First-principles data

Ca2PdPtZn (Imm2) was studied in r2SCAN, where its V/N equals 21 A^3/atom.
Within HSE06, CsCo2PuBr8 (R-3) is found to have a calculated smallest direct gap of 3.11 eV.
Within r2SCAN+rVV10, In4I4Br (C2/m) is found to have a zz component of the Br electric-field-gradient tensor in its principal axis system of -5.76 ×10²¹ V/m², a (Vxx − Vyy)/Vzz at the Br site of 0.48, a Br NQCC (absolute value) of 43.0 MHz and a maximum bromine nuclear quadrupole resonance (NQR) frequency of 22.3 MHz.
Within r2SCAN+U, Mn3Cr2Ti(PO4)6 (P1) is found to have an energy separation between the spin-up and spin-down valence band maxima of 1.58 eV and a fully spin-polarised energy range at the bottom of the conduction band of 0.71 eV.